First-principles data

BaLaZnNbO$_6$ (P1); DFT-r2SCAN; maximum Pockels coefficient r$_{max}$: 10.1 pm/V; max. electro-optic FOM (n³r): 105 pm/V; largest n³r divided by the dielectric constant along the field: 2.82 pm/V